Crystal; Space group; Theory; Remark; Result
WS2; P6_3/mmc; SevenNet-0+D3(BJ) (machine-learned potential); -; "unit cell volume 104.2 Å³; number of formula units Z 2"
Sc2PdIn; Fm-3m; DFT (PBE); -; unit cell volume (Z = 4) 328.0 Å³
Al2Te2Se; Cc; r2SCAN+rVV10; -; unit cell volume (Z = 4) 595.6 Å³
delafossite AgFeO2; R-3m; HSE06 hybrid DFT; -; unit cell volume (hexagonal axes, 12 atoms) 149.9 Å³
RuRhAl2; P4/mmm; DFT (PBEsol); doubtful: it relaxed to a cell whose proportions differ from the given one's by over 8%; unit cell volume (4 atoms) 52.53 Å³
Pb2SnTi3O9; P4/mmm; r2SCAN meta-GGA; -; "unit cell volume 182.5 Å³; number of atoms in the cell 15"
Mg4N2HF; Imma; DFT (PBEsol); -; unit cell volume (Z = 4) 353.8 Å³
Ba2SnPbZr4O12; Amm2; DFT (PBEsol); -; "unit cell volume 577.4 Å³; number of formula units Z 2"
MgSnTa2O8; Amm2; DFT (PBE); -; "unit cell volume 339.4 Å³; number of formula units Z 2; volume per atom 14.14 Å³"
MgHgS2; R3m; revPBE+D3(BJ); -; "unit cell volume (hexagonal axes) 283.8 Å³; number of formula units Z 3"
SrMgPdGe2; I-4m2; PET-OMat-S (machine-learned potential); -; unit cell volume (10 atoms) 212.8 Å³
RhPdAs; F-43m; DFT (PBEsol); -; unit cell volume (12 atoms) 188.7 Å³